DFT results

Ti2SiCrC4 (P3m1) / DFT (PBEsol) / net magnetization 0.23 μ_B/atom
(NH4)2FeF5·H2O (Pbcn) / r2SCAN+U+rVV10 / avg. Bader charge (N) -1.19 e / avg. Bader charge (H) 0.55 e / avg. Bader charge (Fe) 2.12 e / avg. Bader charge (O) -1.31 e / avg. Bader charge (F) -0.78 e
Rb₃Bi₂NpSe₆ (rubidium bismuth neptunium selenide) (C2/m) / r2SCAN+rVV10 / formation enthalpy -1.21 eV per atom
CsLiCdSe2 (I-4m2) / MACE-MPA-0+D3(BJ) (machine-learned potential) / lowest q = 0 optical phonon frequency ν_opt (minus sign if imaginary) 51.64 1/cm